BaCrO3 in C2221 was studied in r2SCAN+U, where its calculated least direct gap slope with log volume equals 0.45 eV, its log moment slope with log volume equals 0.47 and its hydrostatic bulk modulus equals 134 GPa.
Within r²SCAN, Al2GeSe4 in Cccm is found to have a calculated least direct gap slope with log volume of -2.37 eV and a hydrostatic bulk modulus of 39.6 GPa.
Within r²SCAN, NbO8TlV2 in Pnma is found to have a calculated least direct gap slope with log volume of 0.88 eV and a hydrostatic bulk modulus of 22.9 GPa.
Within r²SCAN, ZnTeO3 in Pbca is found to have a calculated least direct gap slope with log volume of 1.11 eV and a hydrostatic bulk modulus of 50.6 GPa.
Within r²SCAN, Gd3O7Ta in Pnma is found to have a calculated least direct gap slope with log volume of 0.80 eV, a log moment slope with log volume of 0.02 and a hydrostatic bulk modulus of 129 GPa.
CrGeTe3 (CGT) in R-3 was studied in r2SCAN+rVV10, where its calculated least direct gap slope with log volume equals 0.55 eV, its log moment slope with log volume equals 0.26 and its hydrostatic bulk modulus equals 24.6 GPa. Experiment gives it a bulk modulus of 48 GPa (298 K, Birch-Murnaghan fit with pressure derivative 4, high-pressure XRD).